When niobium sulfide (Nb<sub>25</sub>S<sub>48</sub>) (space group Cm) is calculated with r²SCAN, the net magnetic moment is 0.00 μB/formula unit.
When cesium gallium phosphide (CsGaP) (space group C2/m) is calculated with HSEsol, the net magnetic moment is 0.00 μB/formula unit.
We ran r²SCAN on the Sc-Co-Ni compound Sc<sub>3</sub>Co<sub>7</sub>Ni<sub>5</sub> (space group Fm-3m) and found that its net magnetic moment is 11.76 μB/formula unit.
We ran r2SCAN+U on sodium lithium manganese oxide (NaLiMnO<sub>3</sub>) (space group C2/m) (remark: the magnetic order is undecided) and found that its net magnetic moment is 3.0 μB/formula unit.
We ran GGA-PBEsol on the Cr-Rh compound CrRh<sub>4</sub> (space group I4/m) and found that its net magnetic moment is 1.32 μB/formula unit.
When manganese titanium vanadium oxide (Mn<sub>2</sub>TiVO<sub>6</sub>) (space group Pc) is calculated with r²SCAN (remark: the magnetic order is undecided), the net magnetic moment is 1.0 μB/formula unit.
When indium nickel oxide (InNiO<sub>3</sub>) (space group Pnma) is calculated with HSE, the net magnetic moment is 1.0 μB/formula unit.
We ran GGA-PBEsol on lithium magnesium copper germanide (Li<sub>7</sub>MgCu<sub>4</sub>Ge<sub>4</sub>) (space group P-43m) and found that its net magnetic moment is 0.00 μB/formula unit.